Calculated properties

[HSE06] monoclinic As1 Na1 O5 Ti1 in P2₁/c, monoclinic: calculated minimum direct energy gap = 4.87 eV, calculated band gap including spin-orbit coupling = 4.82 eV
[r2SCAN] orthorhombic Ag14 Ga1 Mg1 in Amm2, orthorhombic: D(E_F) = 0.34 per eV per atom
[HSE06] tetragonal ordered AlAs₀.₅P₀.₅ in P-4m2, tetragonal, arsenic-site oxygen (remark: further charges may be stable): E(+/-) - E_VBM = 1.57 eV, E_CBM - E(+/-) = 0.34 eV
[r2SCAN+rVV10] tetragonal Cl4 Re1 S1 Te1 in I-4, tetragonal: cell volume per atom = 27.3 A^3/atom